First-principles data

Ba2Cu2ThS5 (C2/m) | HSE06+SOC | intrinsic thermopower along the most conductive direction at 900 K -401 μV/K | undoped Seebeck coefficient along the second-best conducting direction at 900 K -578 μV/K | intrinsic Seebeck coefficient along the least conductive principal axis at 900 K -620 μV/K
InAlO2 (R-3m) | r2SCAN+SOC (remark: The undoped crystal's own electrons and holes change the coefficient by 10 μV/K or more up to 10¹⁸ per cm³ at 300 K, up to 10¹⁹ at 600 K and up to 10¹⁹ at 900 K, and the second set's often at heavier doping and lower temperature too. Those values hang on the gap, and on giving electrons and holes the same relaxation time. r2SCAN usually makes a gap too narrow. HSE06 gives these bands a gap of 0.38 eV) | Seebeck coefficient α at 300 K without doping 327 μV/K | Seebeck coefficient α at 600 K without doping 156 μV/K | Seebeck coefficient α at 900 K without doping 92 μV/K
Na2PtS2 (Cmc2_1) | r2SCAN+SOC (remark: The undoped crystal's own electrons and holes change the coefficient by 10 μV/K or more up to 10¹⁸ per cm³ at 900 K, and the second set's often at heavier doping and lower temperature too. Those values hang on the gap, and on giving electrons and holes the same relaxation time. r2SCAN usually makes a gap too narrow. HSE06 gives these bands a gap of 2.26 eV) | a-axis Seebeck coefficient α_a (undoped, T = 900 K) -417 μV/K | intrinsic Seebeck coefficient along the b axis at 900 K -41 μV/K | intrinsic S_cc(900 K) -354 μV/K
KSnSb (P63mc) | r2SCAN+SOC (remark: The undoped crystal's own electrons and holes change the coefficient by 10 μV/K or more up to 10¹⁸ per cm³ at 600 K and up to 10¹⁹ at 900 K, and the second set's often at heavier doping and lower temperature too. Those values, of which some even have their sign reversed, hang on the gap, and on giving electrons and holes the same relaxation time. r2SCAN usually makes a gap too narrow. HSE06 gives these bands a gap of 0.64 eV) | a-axis Seebeck coefficient α_a (undoped, T = 300 K) -648 μV/K | a-axis Seebeck coefficient α_a (undoped, T = 600 K) -436 μV/K | a-axis Seebeck coefficient α_a (undoped, T = 900 K) -353 μV/K | intrinsic S_cc(300 K) 538 μV/K | intrinsic S_cc(600 K) 274 μV/K | intrinsic S_cc(900 K) 189 μV/K
AgVF6 (P4_2/mcm) | r2SCAN+SOC (remark: The undoped crystal's own electrons and holes change the coefficient by 10 μV/K or more up to 10¹⁹ per cm³ at 900 K, and the second set's often at heavier doping and lower temperature too. Those values hang on the gap, and on giving electrons and holes the same relaxation time. r2SCAN usually makes a gap too narrow. HSE06 gives these bands a gap of 2.40 eV; The holes are so heavy that they may hop rather than move in bands, which the calculation assumes) | Seebeck coefficient α at 600 K without doping 815 μV/K | Seebeck coefficient α at 900 K without doping 540 μV/K
NaCu3Te2 (R-3m) | r2SCAN+SOC (remark: The undoped crystal's own electrons and holes change the coefficient by 10 μV/K or more up to 10¹⁸ per cm³ at 600 K and up to 10¹⁹ at 900 K, and the second set's often at heavier doping and lower temperature too. Those values, of which some even have their sign reversed, hang on the gap, and on giving electrons and holes the same relaxation time. r2SCAN usually makes a gap too narrow. HSE06 gives these bands a gap of 0.79 eV) | Seebeck coefficient α at 300 K without doping -342 μV/K | Seebeck coefficient α at 600 K without doping -237 μV/K | Seebeck coefficient α at 900 K without doping -204 μV/K
ordered GeSe0.5S0.5 (P2_1/m) | HSE06+SOC | Seebeck coefficient α at 900 K without doping -362 μV/K
AgPS3 (C2/m) | r2SCAN+SOC | Seebeck coefficient α at 900 K without doping -154 μV/K